LiYbGa4 (P-6m2) | PBEsol, quasi-harmonic to first order, at constant pressure, with the electrons' part, if any | isobaric heat capacity Cp at 300 K (PBEsol) 147.0 J/(mol K)
Li5CuS3 (P3m1) | PBEsol, quasi-harmonic to first order, at constant pressure | isobaric heat capacity Cp at 300 K (PBEsol) 198.0 J/(mol K)
LiScHf2N4 (I-4m2) | PBEsol, quasi-harmonic to first order, at constant pressure | isobaric heat capacity Cp at 300 K (PBEsol) 156.8 J/(mol K)
NbW3 (Fm-3m) | PBEsol, quasi-harmonic to first order, at constant pressure | isobaric heat capacity Cp at 300 K (PBEsol) 95.6 J/(mol K)